Mg₂MnTi₂S₆ (space group C2/m) / r2SCAN / mean Bader basin volume V_Bader of Mg: 5.6 Å³ / mean Bader basin volume V_Bader of Mn: 11.0 Å³ / mean Bader basin volume V_Bader of Ti: 9.7 Å³ / mean Bader basin volume V_Bader of S: 26.3 Å³
Cr2MnFeO6 (space group C2/c) / PBE+U / enthalpy of formation: -1.83 eV atom⁻¹
K₂NaAlO₃ (space group Cmme) / r2SCAN / square root of the per-axis mean-square displacement (MSD) of K at 0 K: 0.059 Å / square root of the per-axis mean-square displacement (MSD) of Na at 0 K: 0.062 Å / square root of the per-axis mean-square displacement (MSD) of Al at 0 K: 0.044 Å / square root of the per-axis mean-square displacement (MSD) of O at 0 K: 0.062 Å
CH8CuN2O5P2 (space group C2/c) / r2SCAN+rVV10 / volume magnetization μ_0M: 0.066 T
LuRh₃C (space group Pm3̄m), hole carriers / r2SCAN with spin–orbit coupling (remark: The undoped crystal's own electrons and holes change the coefficient by 10 μV/K or more up to 10²⁰ per cm³ at 300 K, up to 10²¹ at 600 K and up to 10²¹ at 900 K, and the second set's often at heavier doping and lower temperature too. Those values, of which some even have their sign reversed, hang on the overlap, and on giving electrons and holes the same relaxation time. r2SCAN can close a real gap. HSE06 gives these bands no gap) / thermopower S with 1e+18 carriers/cm³ at 900 K: 14 μV/K / thermopower S with 1e+19 carriers/cm³ at 900 K: 14 μV/K / thermopower S with 1e+20 carriers/cm³ at 900 K: 20 μV/K / thermopower S with 1e+21 carriers/cm³ at 900 K: 70 μV/K
CuSc₂TaN₄ (space group Pbca) / r2SCAN / volume: 12.0 Å3/atom
KNaCo₂Cl₆ (space group C2/c) / r2SCAN+U+rVV10 / volume: 27.4 Å3/atom
LaY3In4O12 (space group Pm) / PBEsol / electron effective mass: 0.39 mₑ